Computed values

With r2SCAN with HSE06 band edges, we obtain for a V_In center in InLaSrO4 (Pca21) (in the growth that favours it most) (remark: further charges may be stable) a formation energy with Fermi level in mid gap of 1.80 eV.
Calculations on interstitial O in fergusonite LuNbO4 (C2/c) (in the growth that favours it most) with r2SCAN with HSE06 band edges yield a formation energy with Fermi level in mid gap of 2.73 eV.
With r2SCAN+rVV10 with HSE06 band edges, we obtain for an Al_Zn center in Zn3CdSe4 (P-4m2) (site 2f at 0.5 0.5 0.26, in the growth that favours it most) a formation energy with Fermi level in mid gap of -0.29 eV.
Calculations on a H_i center in α-magnesium silver antimonide (in the growth that favours it most) with r2SCAN with HSE06 band edges (remark: further charges may be stable) yield a formation energy with Fermi level in mid gap of 1.74 eV.
With r2SCAN+rVV10 with HSE06 band edges, we obtain for a Hf_Sc center in Sc2Te3 (scandium sesquitelluride) (Fddd) (site 16g at 0.12 0.12 0.04, in the growth that favours it most) a formation energy with Fermi level in mid gap of -0.07 eV.
With r2SCAN+rVV10 with HSE06 band edges, we obtain for a Mg_Tb center in Tb2SiCl2 (P-3m1) (in the growth that favours it most) a formation energy with Fermi level in mid gap of 2.20 eV.
With r2SCAN+rVV10 with HSE06 band edges, we obtain for a V_Se center in SnCdAg2SeS3 (Cm) (in the growth that favours it most) (remark: further charges may be stable) a formation energy with Fermi level in mid gap of 1.56 eV.
Calculations on a Zr_Sc center in Sc2S3 (discandium trisulfide) (Fddd) (site 16g at 0.12 0.12 0.04, in the growth that favours it most) with r2SCAN with HSE06 band edges (remark: further charges may be stable) yield a formation energy with Fermi level in mid gap of -0.65 eV.